First-principles data

Compound  Symmetry  experiment  Method  Remark  Result
CsSmMnSe3  Cmcm  -  r2SCAN+rVV10  4f moments left out  largest atom-resolved magnetic moment 4.14 μ_B; magnetization 0.00 T; E(lowest non-FM order) − E(FM) -63 meV per magnetic atom
HfVPd6  No. 225  -  r2SCAN meta-GGA  -  largest atom-resolved magnetic moment 1.90 μ_B; magnetization 0.17 T; absolute spin polarisation at the Fermi level 62 %; E(lowest non-FM order) − E(FM) 13.5 meV per magnetic atom
Sm2LuMnO6  P21/c  -  r2SCAN+U  4f moments left out  largest atom-resolved magnetic moment 3.36 μ_B; magnetization 0.00 T; E(lowest non-FM order) − E(FM) -1 meV per magnetic atom
TlCr2Te4  C2/m  -  r2SCAN+rVV10  the magnetic order is undecided  largest atom-resolved magnetic moment 3.07 μ_B; magnetization 0.30 T; absolute spin polarisation at the Fermi level 29 %; E(lowest non-FM order) − E(FM) 1 meV per magnetic atom
SrNiF4  Cmc21  -  r2SCAN+U  -  largest atom-resolved magnetic moment 1.73 μ_B; magnetization 0.00 T; E(lowest non-FM order) − E(FM) -31 meV per magnetic atom
Mn2CoAs3  No. 166  -  r2SCAN meta-GGA  -  largest atom-resolved magnetic moment 3.88 μ_B; magnetization 0.98 T; absolute spin polarisation at the Fermi level 70 %; E(lowest non-FM order) − E(FM) 31 meV per magnetic atom
Pb24NiSn7Te32  R3m  -  r2SCAN+rVV10  -  largest atom-resolved magnetic moment 1.28 μ_B; magnetization 0.00 T; E(lowest non-FM order) − E(FM) -4 meV per magnetic atom
MgFe3O4  Pmn21  -  r2SCAN+U  -  largest atom-resolved magnetic moment 3.30 μ_B; magnetization 0.00 T; E(lowest non-FM order) − E(FM) -57 meV per magnetic atom
Sn2VO5  Pc  -  r2SCAN+U+rVV10  -  largest atom-resolved magnetic moment 1.49 μ_B; magnetization 0.00 T; E(lowest non-FM order) − E(FM) -3 meV per magnetic atom
iron palladium  No. 129  FePd (CuAu type, P4/mmm): ordered moment 2.9 μB (for Fe, ordered state); FePd (P4/mmm): saturation magnetisation 1.382 T  r2SCAN meta-GGA  -  largest atom-resolved magnetic moment 3.19 μ_B; magnetization 1.44 T; absolute spin polarisation at the Fermi level 61 %; E(lowest non-FM order) − E(FM) 7 meV per magnetic atom
Ti4C3Bi  No. 11  -  r2SCAN meta-GGA  the magnetic order is undecided  largest atom-resolved magnetic moment 0.20 μ_B; magnetization 0.00 T; absolute spin polarisation at the Fermi level 0.00 %; E(lowest non-FM order) − E(FM) -2 meV per magnetic atom
Cs2N2Cl  No. 12  -  vdW-DF3-opt2  the magnetic order is undecided  largest atom-resolved magnetic moment 0.02 μ_B; magnetization 0.01 T; absolute spin polarisation at the Fermi level 6 %